Crystal	Space group	System	Method	Result	experimental value
In2ZrF6	I41	-	DFT (PBE)	density 2.65 g/cm³; energy above competing phases 47 meV/atom; cohesive energy 4.78 eV/atom	-
AlBaSi5O2N7	P1, #1	-	r2SCAN meta-GGA	density 3.71 g/cm³; energy above competing phases 29 meV/atom; cohesive energy 6.01 eV/atom	-
La8NaH8S6	R3m, #160	-	r2SCAN meta-GGA	density 4.92 g/cm³; energy above competing phases 15 meV/atom; cohesive energy 4.56 eV/atom; states at Fermi level 0.10 per eV per atom	-
hexagonal Bi2Ge2Te5	P-3m1, #164	-	r2SCAN+rVV10	density 7.13 g/cm³; energy above competing phases 37 meV/atom; cohesive energy 3.01 eV/atom	density = 7.244 g/cm³ (trigonal, from X-ray cell)
thallium gold iodide Tl5AuI4	P4/m, #83	-	r2SCAN+rVV10	density 8.42 g/cm³; energy above competing phases 91 meV/atom; cohesive energy 2.64 eV/atom	-
CSi3	P-4m2, #115	-	DFT (PBEsol)	density 2.743 g/cm³; mean distance to the nearest neighbour 2.051 Å; lattice constant a 3.411 Å; lattice constant c 5.011 Å; mean distance from the C site to its 4 nearest neighbours 1.977 Å	-
GaBa2SbO6	Fm-3m, #225	-	r2SCAN meta-GGA	density 7.13 g/cm³; energy above competing phases -16 meV/atom; cohesive energy 5.07 eV/atom	-
LaTe2	P4/nmm	-	r2SCAN+rVV10	density 6.86 g/cm³; energy above competing phases -7 meV/atom; cohesive energy 4.72 eV/atom; states at Fermi level 0.19 per eV per atom	density = 6.82 g/cm³ (Fe2As structure)
lithium zinc antimonide	F-43m, #216	-	DFT (PBE)	density 5.14 g/cm³; energy above competing phases -43 meV/atom; cohesive energy 2.18 eV/atom	LiZnSb (GaGeLi type, P63mc): density = 5.222 g/cm³
rubidium sodium vanadium chloride Rb2NaVCl6	Fm-3m, #225	-	r2SCAN+rVV10	density 2.95 g/cm³; energy above competing phases -6 meV/atom; cohesive energy 3.65 eV/atom	-
intermetallic MgAu	Fd-3m, #227	-	DFT (PBE)	density 10.10 g/cm³; energy above competing phases 182 meV/atom; cohesive energy 2.70 eV/atom; states at Fermi level 0.28 per eV per atom	-
scandium orthoaluminate perovskite	Pnma, #62	-	DFT (PBE)	density 4.18 g/cm³; energy above competing phases 29 meV/atom; cohesive energy 6.62 eV/atom	density = 4.28 g/cm³ (perovskite)
wolfram	Pm-3n, #223	-	r2SCAN meta-GGA	density 18.87 g/cm³; energy above competing phases 113 meV/atom; states at Fermi level 0.30 per eV per atom	density = 19.1 g/cm³ (β (A15, Cr3Si type), pycnometric)
ZnBa2TeO6	C2/m, #12	-	r2SCAN meta-GGA	density 6.63 g/cm³; energy above competing phases -41 meV/atom; cohesive energy 4.69 eV/atom	-
strontium chromium ruthenium oxide Sr2CrRuO6	R-3, #148	-	r2SCAN+U	density 5.99 g/cm³; energy above competing phases -60 meV/atom	-
Li2ZrP2	P-3m1	-	r2SCAN meta-GGA	density 3.25 g/cm³; energy above competing phases -23 meV/atom; cohesive energy 4.21 eV/atom	-
K4OBr2	C2/m, #12	-	r2SCAN meta-GGA	density 2.68 g/cm³; energy above competing phases 30 meV/atom	-
PbNi3Mn4O12	Im-3	-	r2SCAN meta-GGA	density 6.90 g/cm³; energy above competing phases 145 meV/atom; cohesive energy 4.80 eV/atom	-
MnFe2P	I-4	-	r2SCAN meta-GGA	density 6.88 g/cm³; energy above competing phases 76 meV/atom; cohesive energy 4.31 eV/atom; states at Fermi level 0.51 per eV per atom	-
copper nickel oxide CuNiO2	P4/mmm, #123	-	r2SCAN+U	density 6.99 g/cm³; energy above competing phases 96 meV/atom; states at Fermi level 0.35 per eV per atom	-
silver vanadium sulfide AgV3S6	P31m, #157	-	DFT (PBEsol)	density 4.06 g/cm³; states at Fermi level 0.37 per eV per atom	-
cesium lanthanum lithium bromide	P-3m1, #164	-	r2SCAN+rVV10	density 4.17 g/cm³; energy above competing phases 38 meV/atom; cohesive energy 3.71 eV/atom	Cs2LiLaBr6 (elpasolite, Fm-3m): density = 4.1 g/cm³ (approximate value, Ce-doped)
LaZrPN4	Cmcm	-	r2SCAN+rVV10	density 5.89 g/cm³; cohesive energy 6.22 eV/atom	-
K2S2O7	C2	-	DFT (PBE)	density 2.16 g/cm³; energy above competing phases 11 meV/atom; cohesive energy 4.35 eV/atom	K2S2O7 (C2/c): density = 2.512 g/cm³ (298 K)
barium platinum silicide BaPtSi	P213, #198	-	r2SCAN meta-GGA	density 8.04 g/cm³; energy above competing phases -175 meV/atom; cohesive energy 5.21 eV/atom; states at Fermi level 0.21 per eV per atom	-
NaCl-type scandium monosulphide	-	under uniaxial strain of +0.8% in the [001] direction	DFT (PBEsol)	density 3.729 g/cm³; mean distance to the nearest neighbour 2.571 Å; shortest distance from Sc to its first shell of neighbours 2.571 Å; longest distance from Sc to its first shell of neighbours 2.594 Å; mean transverse strain -0.094 %	unstrained ScS (Fm-3m): density = 3.66 g/cm³ (x-ray)
plutonium ruthenium boride PuRuB2	Pnma, #62	-	DFT (PBE)	density 12.28 g/cm³; energy above competing phases -7 meV/atom; cohesive energy 6.10 eV/atom; states at Fermi level 1.60 per eV per atom	-
manganese oxide Mn4O5	P21/m, #11	-	r2SCAN+U	density 4.85 g/cm³; energy above competing phases 38 meV/atom; states at Fermi level 0.03 per eV per atom	-
SbBO3	R3c, #161	-	r2SCAN+D4	density 4.65 g/cm³; energy above competing phases 78 meV/atom	-
gadolinium nickel germanide GdNiGe	Pnma, #62	-	r2SCAN meta-GGA	density 8.87 g/cm³; energy above competing phases -25 meV/atom; cohesive energy 4.95 eV/atom; states at Fermi level 0.64 per eV per atom	-
sodium lithium tin telluride NaLiSnTe2	P4/nmm, #129	-	r2SCAN+rVV10	density 4.83 g/cm³; energy above competing phases 33 meV/atom; cohesive energy 3.03 eV/atom	-
lanthanum molybdenum oxide LaMoO3	Pnma, #62	-	r2SCAN+U+rVV10	density 7.04 g/cm³; energy above competing phases -89 meV/atom	-